Simulation summary

1. CdIn4P4S (R3m): r2SCAN + spin-orbit coupling (remark: The undoped crystal's own electrons and holes change the coefficient by 10 μV/K or more up to 10¹⁸ per cm³ at 900 K, and the second set's often at heavier doping and lower temperature too. Those values hang on the gap, and on giving electrons and holes the same relaxation time. r2SCAN usually makes a gap too narrow. HSE06 gives these bands a gap of 1.28 eV) undoped conductivity σ divided by scattering time τ at 600 K 0.00043 ×10¹⁸ per Ω m s, undoped conductivity σ divided by scattering time τ at 900 K 0.015 ×10¹⁸ per Ω m s
2. Sr2Cu2ZrS5 (C2/m): r2SCAN + spin-orbit coupling (remark: The undoped crystal's own electrons and holes change the coefficient by 10 μV/K or more up to 10¹⁸ per cm³ at 300 K, up to 10¹⁹ at 600 K and up to 10²⁰ at 900 K, and the second set's often at heavier doping and lower temperature too. Those values, of which some even have their sign reversed, hang on the gap, and on giving electrons and holes the same relaxation time. r2SCAN usually makes a gap too narrow. HSE06 gives these bands a gap of 0.91 eV) undoped conductivity σ divided by scattering time τ at room temperature 0.0062 ×10¹⁸ per Ω m s, undoped conductivity σ divided by scattering time τ at 600 K 0.29 ×10¹⁸ per Ω m s, undoped conductivity σ divided by scattering time τ at 900 K 1.4 ×10¹⁸ per Ω m s
3. Ca3Ga2As4 (Pnnm): HSE06 + spin-orbit coupling undoped conductivity σ divided by scattering time τ at 600 K 0.0012 ×10¹⁸ per Ω m s, undoped conductivity σ divided by scattering time τ at 900 K 0.033 ×10¹⁸ per Ω m s
4. ordered Mg0.5Zn0.5SiAs2 (I-4): r2SCAN + spin-orbit coupling undoped conductivity σ divided by scattering time τ at 900 K 0.00089 ×10¹⁸ per Ω m s
5. In2F3 (C2/m): HSE06 + spin-orbit coupling electrical conductivity per relaxation time σ/τ of the undoped material in its most conductive direction at 900 K 0.00023 ×10¹⁸ per Ω m s, undoped σ/τ along the second-best conducting axis at 900 K 0.00010 ×10¹⁸ per Ω m s, lowest principal conductivity over scattering time at 900 K without doping 6.3e-05 ×10¹⁸ per Ω m s
6. zirconium pentatelluride (Cmcm): r2SCAN + spin-orbit coupling (remark: The undoped crystal's own electrons and holes change the coefficient by 10 μV/K or more up to 10¹⁹ per cm³ at 300 K, up to 10²⁰ at 600 K and up to 10²⁰ at 900 K, and the second set's often at heavier doping and lower temperature too. Those values, of which some even have their sign reversed, hang on the gap, and on giving electrons and holes the same relaxation time. r2SCAN usually makes a gap too narrow. HSE06 gives these bands a gap of 0.07 eV) undoped electrical conductivity over relaxation time along the a axis at room temperature 3.6 ×10¹⁸ per Ω m s, undoped electrical conductivity over relaxation time along the a axis at 900 K 34 ×10¹⁸ per Ω m s
7. Cd2ZnSe2S (Cmc21): r2SCAN + spin-orbit coupling undoped electrical conductivity over relaxation time along the a axis at 900 K 0.00059 ×10¹⁸ per Ω m s, ratio of b-axis electrical conductivity to relaxation time at 900 K without doping 0.00056 ×10¹⁸ per Ω m s, σc/τ (undoped, 900 K) 0.00058 ×10¹⁸ per Ω m s
8. ThCN (C2/m): r2SCAN + spin-orbit coupling undoped conductivity σ divided by scattering time τ at 900 K 0.0014 ×10¹⁸ per Ω m s